Calculated properties

r²SCAN run on Cs2TlMg2F7 (I4/mmm) finished: r2SCAN band gap without spin-orbit coupling = 5.39 eV